1. CdZnTeSe (space group P3m1): r²SCAN+rVV10 shifted to the HSE06 gap calculated onset–gap separation (E_onset − E_gap) 0.05 eV, photon energy hν at the 10 per micron onset of direct absorption 3.20 eV, α_dir(589 nm) 3.1 per μm, ideal PCE at 0.5 μm absorber thickness (direct transitions only) 21.0 %